Calculated properties

Pt7Cu (Fm-3m), substitutional Ni on the Cu site, 1 of 4 replaced by SCAN+rVV10 (remark: doubtful: the run may have ended in a false, metastable or unconverged electronic or spin state) => DOS within ~0.4 eV of E_F 1.226 states/eV per atom, total magnetic moment per cell 0.044 μB, max. atomic spin moment m_s 0.002 μB
theta-Al2Cu (I4/mcm), Mn substituting for Cu, 25% Mn by MS2 => DOS within ~0.4 eV of E_F 0.429 states/eV per atom, electron spin polarization in an energy window around E_F -9.41 %, total magnetic moment per cell 2.233 μB, max. atomic spin moment m_s 2.127 μB
SnHfV2S8 (P2/m) by rVV10 => DOS within ~0.4 eV of E_F 0.534 states/eV per atom, electron spin polarization in an energy window around E_F 66.73 %, Hill-averaged shear modulus G_H 24.54 GPa, E_VRH 61.68 GPa, max. atomic spin moment m_s 1.095 μB, ν_H 0.257
RuPt2CuAl2 (P-4m2), neutral Al vacancy (site 2 of 2), 24-atom cell by r2SCAN => DOS within ~0.4 eV of E_F 0.786 states/eV per atom